DFT results

Within r2SCAN meta-GGA, SnGaIn [Fmmm] (remark: elastically unstable) is found to have an elastic stiffness C11 of 55.9 GPa, an elastic stiffness C12 of 46.4 GPa, an elastic stiffness C13 of 47.7 GPa, an elastic stiffness C22 of 49.2 GPa, an elastic stiffness C23 of 41.3 GPa and an elastic stiffness C33 of 59.5 GPa.

Within r2SCAN+U, 2H-AgCoO2 [P63/mmc] is found to have an elastic stiffness C11 of 319 GPa, an elastic stiffness C12 of 98.5 GPa, an elastic stiffness C13 of 104 GPa, an elastic stiffness C33 of 464 GPa and an elastic stiffness C44 of 18.3 GPa.

Within r2SCAN+rVV10, Ca2Sn2Bi [P4/mbm] is found to have an elastic stiffness C11 of 68.3 GPa, an elastic stiffness C12 of 59.7 GPa, an elastic stiffness C13 of 19.4 GPa, an elastic stiffness C33 of 78.8 GPa, an elastic stiffness C44 of 20.7 GPa and an elastic stiffness C66 of 24.9 GPa.

Within r2SCAN+rVV10, Ba$_{4}$SeSI$_{2}$ [P2/m] is found to have an elastic stiffness C46 of 14.6 GPa.

orthorhombic scandium molybdate was studied in r2SCAN meta-GGA, where its elastic stiffness C44 equals 33.5 GPa, its elastic stiffness C55 equals 17.6 GPa and its elastic stiffness C66 equals 15.8 GPa.

Zr$_{4}$C$_{2}$As [Cmcm] was studied in r2SCAN meta-GGA, where its elastic stiffness C11 equals 329 GPa, its elastic stiffness C12 equals 101 GPa, its elastic stiffness C13 equals 96.9 GPa, its elastic stiffness C22 equals 265 GPa, its elastic stiffness C23 equals 134 GPa and its elastic stiffness C33 equals 279 GPa.

Within r2SCAN meta-GGA, BaIrSn [C2/m] is found to have an elastic stiffness C46 of 8.2 GPa.

Within r2SCAN+rVV10, MoNb$_{2}$Se$_{6}$ [C2/m] is found to have an elastic stiffness C44 of 32.1 GPa, an elastic stiffness C55 of 31.8 GPa, an elastic stiffness C66 of 23.5 GPa, an elastic stiffness C15 of 14.4 GPa, an elastic stiffness C25 of 1.6 GPa and an elastic stiffness C35 of 25.2 GPa.

Within r2SCAN meta-GGA, TlSO3F [Pnma] is found to have an elastic stiffness C44 of 3.5 GPa, an elastic stiffness C55 of 7.8 GPa and an elastic stiffness C66 of 11.2 GPa.

Within r2SCAN meta-GGA, PtK$_{2}$S$_{2}$ [Immm] is found to have an elastic stiffness C44 of 14.4 GPa, an elastic stiffness C55 of 12.5 GPa and an elastic stiffness C66 of 25.4 GPa.

M-neodymium tantalate was studied in r2SCAN meta-GGA, where its elastic stiffness C11 equals 257 GPa, its elastic stiffness C12 equals 70.8 GPa, its elastic stiffness C13 equals 127 GPa, its elastic stiffness C22 equals 215 GPa, its elastic stiffness C23 equals 108 GPa and its elastic stiffness C33 equals 281 GPa.

BaAg2Cl6 [Immm] was studied in r2SCAN+rVV10, where its elastic stiffness C11 equals 62.0 GPa, its elastic stiffness C12 equals 37.7 GPa, its elastic stiffness C13 equals 39.1 GPa, its elastic stiffness C22 equals 46.1 GPa, its elastic stiffness C23 equals 17.8 GPa and its elastic stiffness C33 equals 87.7 GPa.

Within r2SCAN meta-GGA, ScY [Pmma] is found to have an elastic stiffness C11 of 91.3 GPa, an elastic stiffness C12 of 20.1 GPa, an elastic stiffness C13 of 23.8 GPa, an elastic stiffness C22 of 89.8 GPa, an elastic stiffness C23 of 34.7 GPa and an elastic stiffness C33 of 89.0 GPa.

Within r2SCAN meta-GGA, Y2NiRh [P21/m] is found to have an elastic stiffness C46 of 1.9 GPa.

Zn$_{3}$Au$_{3}$Zr$_{2}$ [R3m] was studied in r2SCAN meta-GGA, where its elastic stiffness C11 equals 187 GPa, its elastic stiffness C12 equals 118 GPa, its elastic stiffness C13 equals 102 GPa, its elastic stiffness C33 equals 203 GPa, its elastic stiffness C44 equals 20.2 GPa and its elastic stiffness C14 equals -18.9 GPa.

Ag$_{2}$MgBa [Pmmn] was studied in r2SCAN meta-GGA, where its elastic stiffness C11 equals 60.7 GPa, its elastic stiffness C12 equals 25.8 GPa, its elastic stiffness C13 equals 21.7 GPa, its elastic stiffness C22 equals 47.9 GPa, its elastic stiffness C23 equals 21.7 GPa and its elastic stiffness C33 equals 46.7 GPa.

C$_{16}$H$_{36}$Ag$_{2}$N$_{8}$O$_{8}$ [P$\bar{1}$] was studied in r2SCAN+rVV10, where its elastic stiffness C11 equals 57.5 GPa, its elastic stiffness C12 equals 12.5 GPa, its elastic stiffness C13 equals 17.6 GPa, its elastic stiffness C22 equals 29.8 GPa, its elastic stiffness C23 equals 10.1 GPa and its elastic stiffness C33 equals 18.9 GPa.

Within r2SCAN+rVV10, C$_{12}$H$_{28}$Cs$_{2}$MgN$_{12}$O$_{22}$ [P$\bar{1}$] is found to have an elastic stiffness C44 of 20.9 GPa, an elastic stiffness C55 of 7.8 GPa, an elastic stiffness C66 of 3.0 GPa, an elastic stiffness C14 of 3.0 GPa, an elastic stiffness C15 of -0.5 GPa and an elastic stiffness C16 of 0.3 GPa.

GaH$_{2}$(BH$_{4}$) (gallaborane) [C2/c] was studied in r2SCAN+rVV10, where its elastic stiffness C11 equals 23.9 GPa, its elastic stiffness C12 equals 5.0 GPa, its elastic stiffness C13 equals 7.3 GPa, its elastic stiffness C22 equals 15.3 GPa, its elastic stiffness C23 equals 7.5 GPa and its elastic stiffness C33 equals 20.0 GPa.

Within r2SCAN meta-GGA, Ba3Pd4As4 [Pmmm] is found to have an elastic stiffness C11 of 123 GPa, an elastic stiffness C12 of 47.4 GPa, an elastic stiffness C13 of 68.6 GPa, an elastic stiffness C22 of 101 GPa, an elastic stiffness C23 of 44.9 GPa and an elastic stiffness C33 of 132 GPa.

BaAg$_{2}$C$_{2}$O$_{6}$ [P$\bar{3}$] was studied in r2SCAN+rVV10 (remark: elastically unstable), where its elastic stiffness C11 equals 87.3 GPa, its elastic stiffness C12 equals 64.4 GPa, its elastic stiffness C13 equals 34.3 GPa, its elastic stiffness C33 equals 35.4 GPa, its elastic stiffness C44 equals -8.8 GPa and its elastic stiffness C14 equals -4.3 GPa.

In$_{3}$PS$_{3}$ [Pmn2$_{1}$] was studied in r2SCAN+rVV10 and r2SCAN, where its elastic stiffness C44 equals 18.0 GPa, its elastic stiffness C55 equals 25.2 GPa and its elastic stiffness C66 equals 4.3 GPa.

Within r2SCAN+rVV10, La$_{4}$N$_{2}$Te$_{2}$Se [C2/m] is found to have an elastic stiffness C46 of -1.8 GPa.

Al$_{2}$S$_{3}$ (aluminium sulfide) [Cmc2$_{1}$] was studied in r2SCAN+rVV10, where its elastic stiffness C11 equals 143 GPa, its elastic stiffness C12 equals 18.9 GPa, its elastic stiffness C13 equals 38.0 GPa, its elastic stiffness C22 equals 42.4 GPa, its elastic stiffness C23 equals 8.7 GPa and its elastic stiffness C33 equals 179 GPa.